Calculated properties

Compound, Space group, Case, Functional, Remark, Result, experiment
Al1 Ca1 Ni1, Pnma, -, r²SCAN, -, E_hull 109 meV/atom; cohesive energy 3.78 eV atom⁻¹; DOS at E_F 0.50 per eV per atom; bare electronic specific heat coefficient γ 3.51 mJ/(mol K²); crystal density 3.75 g/cm³, -
Ca1 Ga2 Mg4, P42/mnm, -, r²SCAN, -, E_hull 16 meV/atom; cohesive energy 2.33 eV atom⁻¹; DOS at E_F 0.44 per eV per atom; bare electronic specific heat coefficient γ 7.28 mJ/(mol K²); crystal density 2.92 g/cm³, -
Mg1 N2 Zn2, P-3m1, -, r²SCAN, -, C_V at 50 K 19.0 J/(mol K); C_V at 100 K 48.0 J/(mol K); C_V at 200 K 85.0 J/(mol K); C_V at 298 K 102.0 J/(mol K); C_V at 600 K 118.0 J/(mol K); C_V at 1000 K 122.0 J/(mol K), -
Ga1 Mg2 Ni1 O6, R3, -0.5% (0001) biaxial strain, PBEsol+DMFT, -, electronic heat capacity coefficient 9.35 mJ/(mol K²), -
Fe4 Si7 Ti4, I4/mmm, -, r²SCAN, -, E_hull 0.0 meV/atom; cohesive energy 5.27 eV atom⁻¹; DOS at E_F 0.46 per eV per atom; bare electronic specific heat coefficient γ 16.1 mJ/(mol K²); crystal density 5.24 g/cm³, -
Al1 Fe5 Si4, P4/mmm, -, PBEsol+DMFT, -, electronic heat capacity coefficient 8.10 mJ/(mol K²), -
Ag8 F6 O1, R-3, -, r²SCAN, -, E_hull 32 meV/atom; cohesive energy 3.01 eV atom⁻¹; DOS at E_F 0.07 per eV per atom; bare electronic specific heat coefficient γ 2.6 mJ/(mol K²); crystal density 7.36 g/cm³, -
Sc4YN5, I4/m, -, PET-OMAD-S (machine-learned potential), -, minimum optical phonon frequency ω_min at the Γ point (imaginary modes negative) 208.7 cm^-1; α_V/3 (300 K) 7.897 10⁻⁶/K; linear thermal expansion coefficient perpendicular to the c axis at 300 K 7.794 10⁻⁶/K; linear thermal expansivity along c at 300 K 8.102 10⁻⁶/K; Grüneisen γ(300 K) 1.658; heat capacity C_p at 300 K 195.7 J/(mol K), -
Ti2ZnC MAX phase, -, -, r²SCAN, -, C_V at 50 K 16.8 J/(mol K); C_V at 100 K 39.2 J/(mol K); C_V at 200 K 66.8 J/(mol K); C_V at 298 K 80.4 J/(mol K); C_V at 600 K 93.6 J/(mol K); C_V at 1000 K 97.6 J/(mol K), -
Ru2 Sb2 Y1, I4/mmm, -, r²SCAN, -, E_hull 180 meV/atom; cohesive energy 4.83 eV atom⁻¹; DOS at E_F 0.44 per eV per atom; bare electronic specific heat coefficient γ 5.15 mJ/(mol K²); crystal density 8.47 g/cm³; SOC-corrected formation energy -0.460 eV atom⁻¹, -
"melt-quenched amorphous silicon boron oxynitride (B/(Si+B) = 0.4, N/(N+O) = 0.48)", -, -, r2SCAN+rVV10, a learned potential made the glass, vibrational entropy at 300 K 1.30 k_B per atom; zero-point vibrational energy 119 meV/atom, -
Pd, R-3m, -, r²SCAN, -, minimum optical phonon frequency ω_min at the Γ point (imaginary modes negative) 57.74 cm^-1; α_V/3 (300 K) 11.97 10⁻⁶/K; Grüneisen γ(300 K) 2.374; heat capacity C_p at 300 K 25.95 J/(mol K); entropy (298.15 K) 38.20 J/(mol K), "Pd (Fm-3m): linear thermal expansion coefficient 11.7 10⁻⁶/K (cold worked), Grüneisen parameter 2.23 (derived from expansion, compressibility and heat capacity), heat capacity 26.3 J/(mol K) (273 to 373 K, mean over range), standard entropy 37.57 J/(mol K) (298.15 K)"
Ge1 V1 W1, P4/nmm, -, PBEsol+DMFT, -, electronic heat capacity coefficient 5.148 mJ/(mol K²), -
B64N29H7 glass (3.092 g/cm3), -, -, r2SCAN+rVV10, a learned potential made the glass; the glass is under strong stress, vibrational entropy at 300 K 0.571 k_B per atom; zero-point vibrational energy 158 meV/atom, -
Sc5Mg4Zr, P4/mmm, -, r²SCAN, -, E_hull 17 meV/atom; cohesive energy 3.29 eV atom⁻¹; DOS at E_F 0.96 per eV per atom; bare electronic specific heat coefficient γ 22.6 mJ/(mol K²); crystal density 2.93 g/cm³, -
Ge2 Ni1, C2/m, -, r²SCAN, -, E_hull 150 meV/atom; cohesive energy 4.16 eV atom⁻¹; DOS at E_F 0.30 per eV per atom; bare electronic specific heat coefficient γ 2.13 mJ/(mol K²); crystal density 7.52 g/cm³, -
MoCu2, I4/mmm, -, PBEsol+DMFT, -, electronic heat capacity coefficient 4.797 mJ/(mol K²), -
Pd2 Rh1 Y3, P4/mmm, -, r²SCAN, -, E_hull 20 meV/atom; cohesive energy 5.22 eV atom⁻¹; DOS at E_F 0.58 per eV per atom; bare electronic specific heat coefficient γ 8.22 mJ/(mol K²); crystal density 7.71 g/cm³, -
As3 P1 Pd4 Sr2, P-4m2, -, r²SCAN, -, E_hull 30 meV/atom; cohesive energy 4.03 eV atom⁻¹; DOS at E_F 0.49 per eV per atom; bare electronic specific heat coefficient γ 11.5 mJ/(mol K²); crystal density 7.27 g/cm³, -
Au1 Mn3 N1, Pm-3m, -, r²SCAN, -, C_V at 50 K 25.5 J/(mol K); C_V at 100 K 61.0 J/(mol K); C_V at 200 K 93.5 J/(mol K); C_V at 298 K 107.0 J/(mol K); C_V at 600 K 119.5 J/(mol K); C_V at 1000 K 123.0 J/(mol K), -
Nb3 Ta1, Fm-3m, -, r²SCAN, -, E_hull 7 meV/atom; cohesive energy 6.81 eV atom⁻¹; DOS at E_F 1.38 per eV per atom; bare electronic specific heat coefficient γ 12.96 mJ/(mol K²); crystal density 10.58 g/cm³; SOC-corrected formation energy 0.002 eV atom⁻¹, -
Fe1 Pd4, I4/m, -, r²SCAN, -, E_hull 26 meV/atom; cohesive energy 4.34 eV atom⁻¹; DOS at E_F 0.82 per eV per atom; bare electronic specific heat coefficient γ 9.65 mJ/(mol K²); crystal density 11.01 g/cm³, -
Ag3 Mn1 O4, C2/m, -, r2SCAN+U, -, E_hull 65 meV/atom; DOS at E_F 0.27 per eV per atom; bare electronic specific heat coefficient γ 5.04 mJ/(mol K²); crystal density 7.31 g/cm³, -
Co3Ru, P-6m2, -, r²SCAN, -, 50 K vibrational entropy 6.0 J/(mol K); 100 K vibrational entropy 31.6 J/(mol K); 200 K vibrational entropy 82.0 J/(mol K); 298 K vibrational entropy 117.6 J/(mol K); 600 K vibrational entropy 184.8 J/(mol K); 1000 K vibrational entropy 235.2 J/(mol K), -
LaCo2P2, P4/nmm, "(100) surface, 8.0 Å film", PBEsol+DMFT, -, electronic heat capacity coefficient 8.715 mJ/(mol K²), -
Cu2 Ge1 Hg1 S1 Se3, Cm, -, r²SCAN, -, 50 K vibrational entropy 53.6 J/(mol K); 100 K vibrational entropy 126.4 J/(mol K); 200 K vibrational entropy 236.8 J/(mol K); 298 K vibrational entropy 310.4 J/(mol K); 600 K vibrational entropy 445.6 J/(mol K); 1000 K vibrational entropy 546.4 J/(mol K), -
Ca1 Co3 Ge2, P6/mmm, -, r²SCAN, -, E_hull 140 meV/atom; cohesive energy 4.20 eV atom⁻¹; DOS at E_F 0.42 per eV per atom; bare electronic specific heat coefficient γ 5.94 mJ/(mol K²); crystal density 6.79 g/cm³, -
Al3 Hf2 Ta2, P6/mmm, -, r²SCAN, -, E_hull 0.0 meV/atom; cohesive energy 6.04 eV atom⁻¹; DOS at E_F 0.47 per eV per atom; bare electronic specific heat coefficient γ 7.77 mJ/(mol K²); crystal density 10.7 g/cm³; SOC-corrected formation energy -0.414 eV atom⁻¹, -
Nb2Cr3Si, R-3m, -, r²SCAN, -, E_hull 111 meV/atom; cohesive energy 4.88 eV atom⁻¹; DOS at E_F 0.47 per eV per atom; bare electronic specific heat coefficient γ 6.72 mJ/(mol K²); crystal density 7.48 g/cm³, -
Pt2 Sn1 Tb1, P63/mmc, -, r²SCAN, 4f levels left out, E_hull 0.0 meV/atom; DOS at E_F 0.45 per eV per atom; bare electronic specific heat coefficient γ 4.20 mJ/(mol K²); crystal density 13.72 g/cm³; SOC-corrected formation energy -1.067 eV atom⁻¹, -
Cs1 Se3 Sn1, P-1, -, r2SCAN+rVV10, -, C_V at 50 K 64.0 J/(mol K); C_V at 100 K 96.5 J/(mol K); C_V at 200 K 115.5 J/(mol K); C_V at 298 K 120.5 J/(mol K); C_V at 600 K 123.5 J/(mol K); C_V at 1000 K 124.5 J/(mol K), -
Co3N, P-6m2, -, PBEsol+DMFT, -, electronic heat capacity coefficient 62.64 mJ/(mol K²), -